DFT results

With DFT-r2SCAN, we obtain for Sc3Ru2PdSn3 in P-62m an absorption of a small sphere in water (400 to 700 nm) of 12 μm²/μm³ and an absorption of a small sphere in water (700 to 1350 nm) of 5.5 μm²/μm³.
Calculations on BaMg6Au4 in P-6m2 with DFT-r2SCAN yield an absorption of a small sphere in water (400 to 700 nm) of 24 μm²/μm³ and an absorption of a small sphere in water (700 to 1350 nm) of 3.8 μm²/μm³.